First-principles data

When LuBiI3Br3 (space group R3) is calculated with r2SCAN+D4, the formation energy is -1.25 eV per atom.

When trigonal RuOsBeO (space group P3m1) is calculated with r2SCAN meta-GGA, the formation energy is -1.42 eV per atom.